Calculated properties

| crystal | symmetry | theory | result |
|---|---|---|---|
| Ta4MoMn | P4/mmm | DFT (r2SCAN) | shear modulus 91.8 GPa; Young's modulus 243 GPa; Poisson ratio 0.32; density 14.9 g/cm³; hydrostatic bulk modulus 229 GPa; universal anisotropy index 0.34 |
| ordered Zn0.25Cd0.75S0.5Se0.5 | Cm | vdW-DF2 | volume 28.4 Å³ per atom |